Calculated properties

PET-OMAD-S (machine-learned potential) predicts that La₂Pd₃CuSi₄ in P4̄m2 has a unit cell volume (Z = 1) of 176.1 Å³ and a volume per atom of 17.61 Å³.

r²SCAN gives CaPd₂O₅ in Cmcm a unit cell volume of 371.2 Å³ and a number of atoms in the cell of 32.

r²SCAN predicts that TmAgW2O8 in C2/m has a unit cell volume of 594.7 Å³ and a number of formula units Z of 4.

r²SCAN gives SrRuF₅ in C2/c a unit cell volume (28 atoms) of 465.9 Å³ and a volume per atom of 16.64 Å³.

revPBE gives SnO₂ in Fd3̄m a unit cell volume of 714.9 Å³ and a number of formula units Z of 8.

optB88-vdW predicts that layered perovskite Sr2MoO4 in I4/mmm has a unit cell volume (Z = 2) of 201.3 Å³.

r2SCAN+rVV10 predicts that BaZrSe₃ in P1̄ has a unit cell volume of 592.4 Å³ and a number of atoms in the cell of 20.

PBE0 gives TiCl₄ in P2₁/c a unit cell volume of 824.4 Å³ and a number of atoms in the cell of 20.

GGA-PBEsol gives ZrTiSi in P6̄2m a unit cell volume (Z = 3) of 154.5 Å³.

revPBE+D3 predicts that Cs₂HgSn₃Se₈ in P2₁2₁2₁ has a unit cell volume (56 atoms) of 1829 Å³.

r²SCAN predicts that cubic NbN has a unit cell volume of 85.81 Å³ and a number of formula units Z of 4.

GGA-PBEsol predicts that Ga3PAsSb in Cm has a unit cell volume of 282.6 Å³ and a number of atoms in the cell of 12.